Computed values

Within r²SCAN, W4MoC5 (No. 8) is found to have a cell volume V of 208.9 Å³, a number of formula units Z of 2 and a volume per atom of 10.45 Å³.
Ti15WS32 (No. 166) was studied in r2SCANh, where its cell volume V (hexagonal axes, 144 atoms) equals 2812 Å³.
SrPb2Se3 (No. 164) was studied in PET-MAD-S 1.6 (machine-learned potential), where its cell volume V equals 180.2 Å³ and its number of formula units Z equals 1.
PtTe (No. 194) was studied in r2SCAN-L, where its cell volume V (Z = 2) equals 89.29 Å³ and its volume per atom equals 22.32 Å³.